[GGA-PBEsol] SnZnCu₂Se₂S₂ [Pmn2₁]: Voigt–Reuss–Hill shear modulus = 27.44 GPa, E_Hill = 73.02 GPa, max. Γ phonon freq. (computed cell) = 320.2 cm-1, mixing enthalpy with respect to Pmn21 Cu₂ZnSnS₄ and Pmn21 Cu₂ZnSnSe₄ = 7.593 meV atom⁻¹, ν (Hill average) = 0.331, longitudinal sound velocity v_l (polycrystalline) = 4.532 km/s
[r²SCAN] OsRbF₈ [P4/nmm]: volume per atom = 14.2 Å³ per atom
[HSE06+D3] Sn₁₂PoS₂₃ [P1]: calculated band gap including spin-orbit coupling = 0.69 eV, ρ_calc = 4.54 g/cm³, energy above the convex hull of competing phases = 119 meV atom⁻¹
[HSE] ordered Ba₀.₇₅Sr₀.₂₅F₂ (110) [I4/mmm], BaSrF₄ termination above Ba₂F₄, from the bulk band edges: surface IP = 8.37 eV
[r²SCAN] Ca3PtAl3 [C2/m]: L* value = 82, a* value = 0.00, b* = 5, chroma C* = 5
[r2SCAN+rVV10] HfSc₃K₃Te₈ [R-3m]: per-atom electron population of the occupied K(3p) states = 6.0, barycentre of the filled part of the K 3p band referenced to the valence band edge E_v = -14.39 eV, per-atom electron population of the occupied Sc(3d) states = 1.7, per-atom electron population of the occupied Hf(5d) states = 2.7, per-atom electron population of the occupied Te(5s) states = 1.8, barycentre of the filled part of the Te 5s band referenced to the valence band edge E_v = -10.72 eV
[r²SCAN] Mg/amorphous SiO₂ gate stack (remark: a learned potential made the glass): effective work function = 3.359 eV, work function of the metal surface exposed by separating the interface = 3.579 eV
[r2SCAN with HSE06's shift] amorphous 71.6TiO2-8.5Bi2O3-14.8SiO2-5.1Nb2O5 (mol%) (remark: a learned potential made the glass): calculated optical gap E_opt from Tauc extrapolation = 3.935 eV, refractive index at a wavelength of 633 nm = 2.284